Calculated properties

With r²SCAN0, we obtain for GdMg$_{11}$O$_{36}$Si$_{12}$ (space group Pmm2) a unit cell volume of 492.0 Å³ and a number of formula units Z of 1.

Calculations on C$_{3}$Mn$_{2}$U$_{2}$ (space group C2/m) with DFT (r2SCAN) yield a unit cell volume (Z = 2) of 169.8 Å³.

Calculations on Cs$_{3}$CuO$_{3}$ (space group P2$_{1}$/c) with r²SCAN+U yield a unit cell volume (Z = 4) of 635.3 Å³ and a volume per atom of 22.69 Å³.

Calculations on NbPd$_{2}$Te$_{3}$ (space group P2$_{1}$/m) with optB86b-vdW yield a unit cell volume of 291.8 Å³, a number of atoms in the cell of 12 and a volume per atom of 24.32 Å³.

Calculations on Sr2ZrTiO6 (space group Fm-3m) with DFT-PBE yield a unit cell volume of 537.5 Å³ and a number of formula units Z of 4.

Calculations on Mo$_{2}$O$_{12}$P$_{2}$Sr (space group P2$_{1}$/c) with DFT (r2SCAN) yield a unit cell volume of 443.0 Å³ and a number of formula units Z of 2.

Calculations on CaPt$_{2}$Si$_{2}$ (space group P4/nmm) with DFT (r2SCAN) yield a unit cell volume of 173.7 Å³, a number of formula units Z of 2 and a volume per atom of 17.37 Å³.

Calculations on AlHfRh$_{4}$Ta$_{2}$ (space group P4/mmm) with DFT-PBE yield a unit cell volume (8 atoms) of 125.8 Å³ and a volume per atom of 15.72 Å³.

With DFT-PBEsol, we obtain for Re$_{3}$Si (space group Fm$\bar{3}$m) a unit cell volume of 223.2 Å³, a number of formula units Z of 4 and a volume per atom of 13.95 Å³.

With r²SCAN+D3(BJ), we obtain for O$_{4}$PdSr$_{2}$ (space group Cmmm) a unit cell volume of 231.5 Å³ and a number of atoms in the cell of 14.

With DFT (r2SCAN), we obtain for In$_{2}$ScTe$_{4}$ (space group Imma) a unit cell volume of 944.7 Å³ and a number of formula units Z of 4.

With DFT (r2SCAN), we obtain for Ba$_{6}$Pd$_{2}$Rh (space group Pnnm) a unit cell volume (Z = 2) of 793.8 Å³.

With r²SCAN+D4, we obtain for F$_{6}$Ge$_{3}$Te (space group P1) a unit cell volume (10 atoms) of 178.4 Å³.

Calculations on BGa$_{5}$InP$_{7}$ (space group R3m) with DFT (r2SCAN) yield a unit cell volume (hexagonal axes, 42 atoms) of 831.4 Å³ and a volume per atom of 19.80 Å³.

With DFT (r2SCAN), we obtain for Cu$_{6}$Ge$_{2}$Pd (space group Immm) a unit cell volume (18 atoms) of 238.1 Å³ and a volume per atom of 13.23 Å³.

With r²SCAN+D3(BJ), we obtain for HfSSe$_{5}$Sn$_{2}$ (space group Cm) a unit cell volume (Z = 2) of 461.4 Å³.

Calculations on Ca$_{2}$GaScTe$_{5}$ (space group Cmc2$_{1}$) with r²SCAN+rVV10 yield a unit cell volume of 1073 Å³ and a number of atoms in the cell of 36.

With DFT (LDA), we obtain for Al$_{3}$Ni$_{2}$Rh (space group P4/mmm) a unit cell volume (Z = 1) of 71.73 Å³.

Calculations on marcasite-type copper diselenide with PET-OMAD-S (machine-learned potential) yield a unit cell volume of 112.8 Å³ and a number of formula units Z of 2.

With revTPSS, we obtain for chalcopyrite cadmium silicon diarsenide (space group I$\bar{4}$2d) a unit cell volume (16 atoms) of 381.1 Å³ and a volume per atom of 23.82 Å³.

Calculations on Sm2O2Se (space group P-3m1) with r²SCAN+rVV10 yield a unit cell volume (5 atoms) of 92.10 Å³ and a volume per atom of 18.42 Å³.

With AM05, we obtain for θ-Ni2Si (space group P63/mmc) a unit cell volume of 63.69 Å³ and a number of formula units Z of 2.

Calculations on AgCuS$_{3}$ (space group C2) with DFT (r2SCAN) yield a unit cell volume (20 atoms) of 383.9 Å³ and a volume per atom of 19.19 Å³.

Calculations on AlBiCl6 (space group P312) with rVV10 yield a unit cell volume of 220.1 Å³ and a number of atoms in the cell of 8.

With DFT (r2SCAN), we obtain for LiLaW$_{2}$O$_{8}$ (lithium lanthanum double tungstate) (space group P$\bar{1}$) a unit cell volume of 320.9 Å³, a number of formula units Z of 2 and a volume per atom of 13.37 Å³.

Calculations on tetragonal trizinc diphosphide with DFT-PBE yield a unit cell volume (Z = 8) of 755.4 Å³.

Calculations on Cd2Mg3S3Se2 (space group Imm2) with DFT (r2SCAN) yield a unit cell volume (20 atoms) of 501.4 Å³.

Calculations on IrCo6Ti5 (space group Cmmm) with DFT-PBEsol yield a unit cell volume of 298.5 Å³ and a number of atoms in the cell of 24.

With DFT (r2SCAN), we obtain for Na$_{2}$O$_{3}$Ti (space group C2/c) a unit cell volume of 317.8 Å³ and a number of atoms in the cell of 24.

Calculations on HfN$_{6}$W$_{3}$Zr$_{2}$ (space group P$\bar{6}$) with DFT-PBEsol yield a unit cell volume of 138.9 Å³ and a number of formula units Z of 1.

With PET-MAD-S 1.6 (machine-learned potential), we obtain for Au$_{3}$SbY$_{4}$ (space group I4/mmm) a unit cell volume of 385.1 Å³, a number of atoms in the cell of 16 and a volume per atom of 24.07 Å³.

Calculations on CsKMg$_{2}$P$_{2}$ (space group P4mm) with vdW-DF2 yield a unit cell volume of 175.0 Å³ and a number of formula units Z of 1.